| compound | space group | theory | result |
|---|---|---|---|
| trigonal PbCdSSe | P3m1 | DFT (r2SCAN) | cell volume V (4 atoms) 128.5 Å³; volume per atom 32.13 Å³ |
| orthorhombic Sn₂Li₂La₃ | Immm | DFT (PBEsol) | cell volume V 396.1 Å³; number of atoms in the cell 14 |
| tetragonal InZnCo₂Ir₂Hf₂ | P4̄m2 | PET-OMat-S (machine-learned potential) | cell volume V (8 atoms) 124.8 Å³; volume per atom 15.60 Å³ |
| Y4B3 | Pmma | DFT (r2SCAN) | cell volume V 1119 Å³; number of formula units Z 8 |
| Cu3Au-type Pt₃Hf | - | OFR2 | cell volume V 63.33 Å³; number of atoms in the cell 4 |
| monoclinic Au₂CaP | Cm | DFT (PBEsol) | cell volume V (Z = 2) 169.9 Å³; volume per atom 21.23 Å³ |
| AlCu | Pmmn | DFT (PBEsol) | cell volume V (4 atoms) 52.73 Å³; volume per atom 13.18 Å³ |
| hexagonal GaScO₃ | P6₃/mmc | DFT (PBEsol) | cell volume V (Z = 2) 109.7 Å³ |
| tetragonal In₃Au₅PdLa₂Ca | I4̄m2 | DFT (r2SCAN) | cell volume V 537.6 Å³; number of formula units Z 2; volume per atom 22.40 Å³ |
| monoclinic CdLiAsS₃ | Cc | DFT (r2SCAN) | cell volume V (24 atoms) 525.4 Å³ |
| orthorhombic Zr₅MgSc₂ | Amm2 | DFT (r2SCAN) | cell volume V (Z = 2) 375.4 Å³ |
| hexagonal V | P6₃/mmc | MACE-MPA-0 (machine-learned potential) | cell volume V 54.15 Å³; number of atoms in the cell 4 |